DFT results

* GdInO3 (P63cm): an independent-particle absorption spectrum (r²SCAN, shifted to HSE06's gap) calculated energy of the absorption threshold above the fundamental gap 0.37 eV, refractive-index anisotropy at 589 nm 0.010, refractive index at 589 nm 2.02